When a Hᵢ center in Sc₄C₃ in I-43d, cubic is calculated with r2SCAN with HSE06 band edges, the transition level above valence band (+1/-1) is 0.34 eV and the transition level below conduction band (+1/-1) is 0.67 eV. When interstitial H in Sr2Zn2O2SeS in P3m1 is calculated with HSE06, the transition level above valence band (+1/-1) is 2.48 eV and the transition level below conduction band (+1/-1) is 0.62 eV. When an Er_Hg center in HgCdO₂ in R-3m, rhombohedral is calculated with HSE06 (remark: 4f levels left out), the transition level above valence band (+1/0) is 1.20 eV and the transition level below conduction band (+1/0) is 0.72 eV. When C_O–Ca_Hf in m-hafnium(IV) oxide is calculated with HSE06 (remark: the host may rearrange around C_O–Ca_Hf(+4)), the transition level above valence band (+4/+2) is 2.49 eV and the transition level below conduction band (+4/+2) is 3.20 eV. When a vanadium-on-Be substitution in Be₂TeS in I-42d, tetragonal is calculated with HSE06, the transition level above valence band (+1/0) is 0.87 eV, the transition level below conduction band (+1/0) is 2.13 eV, the transition level above valence band (0/-1) is 2.93 eV and the transition level below conduction band (0/-1) is 0.06 eV. When a Dy_La center in La₃GaO₆ in Cmc2₁, orthorhombic (Wyckoff position 8b at (0.19, 0.39, 0.04)) is calculated with r2SCAN with HSE06 band edges (remark: further charges may be stable; 4f levels left out), the transition level above valence band (+2/+1) is 0.71 eV, the transition level below conduction band (+2/+1) is 4.77 eV, the transition level above valence band (+1/0) is 0.80 eV and the transition level below conduction band (+1/0) is 4.68 eV. When an Oᵢ center in Te₂SO₇ in Pmn2₁, orthorhombic is calculated with r2SCAN+rVV10 with HSE06 band edges (remark: further charges may be stable), the transition level above valence band (+1/0) is 1.28 eV, the transition level below conduction band (+1/0) is 3.68 eV, the transition level above valence band (0/-2) is 1.86 eV and the transition level below conduction band (0/-2) is 3.10 eV. We ran HSE06 on a Cl_O center in brownmillerite barium indium oxide (multiplicity 8, Wyckoff letter c, fractional position 0.14, 0.05, 0.47) and found that its transition level above valence band (+1/0) is 2.17 eV and its transition level below conduction band (+1/0) is 0.02 eV. We ran r2SCAN with HSE06 band edges on a Cuᵢ center in cuprous tetrachloroaluminate in P-42c, tetragonal and found that its transition level above valence band (+1/-1) is 2.77 eV and its transition level below conduction band (+1/-1) is 1.72 eV. When a V_F center in cubic calcium difluoride is calculated with r2SCAN with HSE06 band edges, the transition level above valence band (+1/0) is 7.44 eV, the transition level below conduction band (+1/0) is 2.01 eV, the transition level above valence band (0/-1) is 8.55 eV and the transition level below conduction band (0/-1) is 0.90 eV. We ran r2SCAN with HSE06 band edges on a V_Be center in Cd₄BeS₅ in I-4, tetragonal (remark: further charges may be stable) and found that its transition level above valence band (+4/+2) is 0.03 eV, its transition level below conduction band (+4/+2) is 2.57 eV, its transition level above valence band (+2/0) is 0.74 eV, its transition level below conduction band (+2/0) is 1.86 eV, its transition level above valence band (-1/-2) is 1.28 eV and its transition level below conduction band (-1/-2) is 1.32 eV. When Ca on Al's site next to interstitial H in alpha-Al2O3 in R-3c is calculated with r2SCAN, the transition level above valence band (+2/+1) is -0.28 eV, the transition level above valence band (+1/0) is 0.12 eV and the transition level above valence band (0/-2) is 5.11 eV. We ran r2SCAN with HSE06 band edges on a V_Sn center in Sr₄Hf₃SnO₁₂ in P-1, triclinic and found that its transition level above valence band (0/-3) is 1.66 eV, its transition level below conduction band (0/-3) is 4.27 eV, its transition level above valence band (-3/-4) is 1.87 eV and its transition level below conduction band (-3/-4) is 4.06 eV. We ran HSE06 on a N_O center in columbite-type magnesium metavanadate (on the 8d position, fractional coordinates 0.25, 0.36, 0.4) (remark: further charges may be stable) and found that its transition level above valence band (+3/+2) is 1.30 eV, its transition level below conduction band (+3/+2) is 2.26 eV, its transition level above valence band (+2/+1) is 1.52 eV, its transition level above valence band (+1/-1) is 2.02 eV and its transition level below conduction band (+1/-1) is 1.54 eV. When a V_H center in (H₃O)LiSO₄ in Pna2₁, orthorhombic (on the 4a site, fractional coordinates 0.01, 0.18, 0.48) is calculated with r2SCAN with HSE06 band edges (remark: further charges may be stable), the transition level above valence band (0/-1) is 2.40 eV and the transition level below conduction band (0/-1) is 5.29 eV. We ran DD-RSH-CAM on an Al_Ge center in alpha-PbO2-type germanium(IV) oxide (remark: further charges may be stable) and found that its transition level above valence band (0/-1) is 1.74 eV and its transition level below conduction band (0/-1) is 3.51 eV. We ran HSE06 on B_Si–V_O in sinoite (disilicon dinitride oxide) (remark: the host may rearrange around B_Si–v_O(-3); B_Si–v_O(-3) may not be converged; at or just beyond a band edge in HSE06) and found that its transition level above valence band (-1/-3) is 6.94 eV and its transition level below conduction band (-1/-3) is -0.33 eV. We ran r2SCAN with HSE06 band edges on an Al_S center in BaAl₄S₇ in Pmn2₁, orthorhombic (Wyckoff position 4b at (0.25, 0.17, 0.03)) (remark: further charges may be stable) and found that its transition level above valence band (+3/+1) is 1.53 eV, its transition level below conduction band (+3/+1) is 2.62 eV, its transition level above valence band (+1/0) is 2.44 eV, its transition level below conduction band (+1/0) is 1.71 eV, its transition level above valence band (0/-1) is 2.50 eV and its transition level below conduction band (0/-1) is 1.65 eV. When N on O's site in BaGeTeO6 in P-6c2 is calculated with HSE06, the transition level above valence band (+1/0) is 1.27 eV, the transition level below conduction band (+1/0) is 3.68 eV, the transition level above valence band (0/-1) is 2.88 eV and the transition level below conduction band (0/-1) is 2.07 eV. We ran r2SCAN with HSE06 band edges on a F_O center in RbTmP₄O₁₂ in P2₁/c, monoclinic (Wyckoff position 4e at (0.37, 0.03, 0.34)) (remark: 4f levels left out) and found that its transition level above valence band (+1/-1) is 4.72 eV and its transition level below conduction band (+1/-1) is 2.85 eV. When a N_O center in Ag₂GaAlO₄ in P-3m1, trigonal (Wyckoff position 2d (1/3, 2/3, 0.08)) is calculated with DD-RSH-CAM (remark: further charges may be stable), the transition level above valence band (+1/0) is 0.23 eV, the transition level below conduction band (+1/0) is 2.85 eV, the transition level above valence band (0/-1) is 1.19 eV and the transition level below conduction band (0/-1) is 1.89 eV. When Si on Ga's site in Lu5GaS9 in P-1 is calculated with HSE06, the transition level above valence band (+1/0) is 2.71 eV and the transition level below conduction band (+1/0) is 0.05 eV. We ran r2SCAN+rVV10 with HSE06 band edges on a Na_Ca center in rock-salt calcium monoselenide in Fm-3m, cubic (remark: further charges may be stable) and found that its transition level above valence band (0/-1) is 0.26 eV and its transition level below conduction band (0/-1) is 2.71 eV. We ran r2SCAN with HSE06 band edges on a Liᵢ center in magnesium diselenite in Pbcn, orthorhombic (remark: further charges may be stable) and found that its transition level above valence band (+1/0) is 2.86 eV and its transition level below conduction band (+1/0) is 1.53 eV.